First-principles data

We ran PET-OMat-S (machine-learned potential) on trigonal InAuNiSn (#156) and found that its volume of the unit cell (4 atoms) is 80.74 Å³ and its volume per atom is 20.18 Å³.

When tetragonal Ca3AlO4F (#140) is calculated with r2SCAN meta-GGA, the conventional cell volume is 437.8 Å³ and the number of atoms in the cell is 36.

When triclinic NH4Ge3O4(BO4) (#2) is calculated with r2SCAN meta-GGA, the cell volume (34 atoms) is 362.1 Å³.

When tetragonal In2PSb (#115) is calculated with DFT (PBEsol), the unit cell volume is 119.2 Å³, the number of formula units Z is 1 and the volume per atom is 29.80 Å³.

We ran PET-OMat-S (machine-learned potential) on orthorhombic Al6PSb5 (#25) and found that its unit cell volume (Z = 1) is 341.1 Å³.

When tetragonal BaCuSeF (#129) is calculated with DFT (PBE), the cell volume (Z = 2) is 166.8 Å³.

When hexagonal Zr4SiC2S (#187) is calculated with r2SCAN meta-GGA, the unit cell volume is 127.1 Å³ and the number of atoms in the cell is 8.

We ran HISS on YZrCu2 (Amm2) and found that its unit-cell volume (8 atoms) is 157.6 Å³.